Calculated properties

With GGA-PBEsol, we obtain for La$_{2}$NiCuSi$_{4}$ (space group No. 38) a unit cell volume (Z = 2) of 284.9 Å³ and a volume per atom of 17.81 Å³.